First-principles data

tri-alpha-PbO2-type ZnTa2O6 was studied in hybrid DFT (HSE06), where its volume of the unit cell (36 atoms) equals 409.0 Å³ and its volume per atom equals 11.36 Å³. GaAl3As4 [Amm2, orthorhombic] was studied in PET-MAD-S 1.6 (machine-learned potential), where its volume of the unit cell equals 366.4 Å³, its number of formula units Z equals 2 and its volume per atom equals 22.90 Å³. SrAuSb [F-43m, cubic] was studied in DFT-PBEsol, where its volume of the unit cell (12 atoms) equals 332.9 Å³. RuPt2Al3 [P4/mmm, tetragonal] was studied in hybrid DFT (HSE06), where its volume of the unit cell equals 83.03 Å³ and its number of atoms in the cell equals 6. monoclinic InNbO4 was studied in DFT (r2SCAN), where its volume of the unit cell equals 145.5 Å³, its number of atoms in the cell equals 12 and its volume per atom equals 12.13 Å³. Ca2Al3Ga5 [C222, orthorhombic] was studied in DFT (r2SCAN), where its volume of the unit cell equals 394.5 Å³ and its number of atoms in the cell equals 20. HfZrCl6 [P312, trigonal] was studied in DFT (LDA), where its volume of the unit cell (8 atoms) equals 171.0 Å³ and its volume per atom equals 21.37 Å³. ZrNb3Si2 [Fmm2, orthorhombic] was studied in DFT-PBEsol, where its volume of the unit cell (Z = 4) equals 398.0 Å³. Within HSEsol, Ga8BiAs7 [F-43m] is found to have a volume of the unit cell (Z = 4) of 1490 Å³. Within DFT-PBEsol, TaMoRu4Rh2 [P4/mmm, tetragonal] is found to have a volume of the unit cell of 112.3 Å³, a number of atoms in the cell of 8 and a volume per atom of 14.04 Å³. Within DFT-PBE, perovskite YFeO3 is found to have a volume of the unit cell of 228.4 Å³ and a number of formula units Z of 4. Ti2IrAl8 [P4/mmm, tetragonal] was studied in hybrid DFT (HSE06), where its volume of the unit cell equals 175.3 Å³ and its number of formula units Z equals 1. BiNbO4 [Pnna, orthorhombic] was studied in DFT (r2SCAN), where its volume of the unit cell equals 336.0 Å³, its number of atoms in the cell equals 24 and its volume per atom equals 14.00 Å³. Within DFT (LDA), SnHgSeTe [Pm, monoclinic] is found to have a volume of the unit cell (8 atoms) of 210.0 Å³. Within DFT-PBEsol, MgGeO3 [C2/m, monoclinic] is found to have a volume of the unit cell (20 atoms) of 218.2 Å³ and a volume per atom of 10.91 Å³. Within SevenNet-0 (machine-learned potential), CaZn3In [Fmm2] is found to have a volume of the unit cell of 424.1 Å³ and a number of atoms in the cell of 20. Within OFR2, W5N6 [P6_3/mcm, hexagonal] is found to have a volume of the unit cell (Z = 2) of 230.6 Å³. ZrScRu2Co4C2 [I4/mmm] was studied in DFT (r2SCAN), where its volume of the unit cell (Z = 2) equals 238.9 Å³. Cs2CaCdI6 [P-3m1, trigonal] was studied in PET-OMat-S (machine-learned potential), where its volume of the unit cell equals 473.1 Å³, its number of formula units Z equals 1 and its volume per atom equals 47.31 Å³. Na(ClO4)He4 [Amm2, orthorhombic] was studied in PBE0, where its volume of the unit cell (20 atoms) equals 388.8 Å³. Within r2SCAN+D3(BJ), ZrNi2Te3 [P21/m] is found to have a volume of the unit cell of 282.4 Å³ and a number of formula units Z of 2. Within MACE-MPA-0 (machine-learned potential), FeNi3 [Cmmm, orthorhombic] is found to have a volume of the unit cell of 89.44 Å³ and a number of formula units Z of 2. Within r2SCAN+U, TiV2MoO10 [P2_1, monoclinic] is found to have a volume of the unit cell of 429.2 Å³ and a number of atoms in the cell of 28. α-quartz SiO2 [P3_221, trigonal] was studied in SevenNet-0 (machine-learned potential), where its volume of the unit cell (Z = 3) equals 120.3 Å³.